First-principles data

Task: estimate the r2SCAN+U result for barium manganese fluoride (Cmc2₁).
Answer: K/G 2.44, longitudinal acoustic velocity 4.37 km/s, shear sound velocity 2.25 km/s, mean sound velocity v_m 2.52 km/s, Debye temperature (Θ_D) 298 K and theoretical minimum κ_L 0.78 W/(m K)

Q: What does r2SCAN+U give for Ni(O₂)F (C222₁) (remark: metallic, and in good metals electrons carry most of the heat)?
A: The K/G is 2.08, the longitudinal acoustic velocity is 5.82 km/s, the shear sound velocity is 3.15 km/s, the mean sound velocity v_m is 3.52 km/s, the Debye temperature (Θ_D) is 487 K and the theoretical minimum κ_L is 1.5 W/(m K).

Task: estimate the r2SCAN+rVV10 result for Y₄BiPSe₂ (P2/m) (remark: metallic, and in good metals electrons carry most of the heat).
Answer: K/G 1.60, longitudinal acoustic velocity 4.81 km/s, shear sound velocity 2.81 km/s, mean sound velocity v_m 3.11 km/s, Debye temperature (Θ_D) 316 K and theoretical minimum κ_L 0.67 W/(m K)

Task: estimate the r2SCAN+rVV10 result for La₃SnN₂ (Pmmn) (remark: metallic, and in good metals electrons carry most of the heat).
Answer: K/G 2.02, longitudinal acoustic velocity 3.89 km/s, shear sound velocity 2.13 km/s, mean sound velocity v_m 2.37 km/s, Debye temperature (Θ_D) 242 K and theoretical minimum κ_L 0.53 W/(m K)